DFT results

Q: What does DD-RSH-CAM give for a vacancy on the O sublattice in B-type O3Sc2 (4i site at (0.03, 0, 0.66)) (remark: further charges may be stable)?
A: The ε(2+/+) − Ev is 4.43 eV, the Ec − ε(2+/+) is 2.00 eV, the ε(+/0) − Ev is 4.91 eV and the Ec − ε(+/0) is 1.52 eV.

Task: estimate the r2SCAN result for F5Na4O2 in #12.
Answer: formation energy relative to the convex hull 53 meV atom⁻¹, cohesive energy per atom 3.42 eV per atom and ρ 2.70 g/cm³

Task: estimate the EV93 result for Al4As4SZn in #160.
Answer: hole conductivity effective mass (directional harmonic mean) 0.354 m₀

Q: What does r2SCAN+rVV10 give for Ag3Se2Te in #11?
A: The avg. Bader vol. (Ag) is 20.4 Å^3, the avg. Bader vol. (Te) is 30.9 Å^3 and the avg. Bader vol. (Se) is 26.8 Å^3.

Q: What does r2SCAN give for BaCaMgSn2 in #119?
A: The calculated band gap in the presence of spin-orbit coupling is 0.00 eV.

Task: estimate the r2SCAN result for a (001) slab of B2Ta5W4 in #59.
Answer: surface formation energy 4.3 J m-2

Q: What does r2SCAN give for Cu9S8 in #225?
A: The Re εr at 633 nm wavelength is -1.7 and the imaginary part of the relative permittivity at 633 nm is 2.5.

Q: What does r2SCAN+rVV10 give for AgNpSbS4 in Imma?
A: The E_f is -0.9 eV per atom.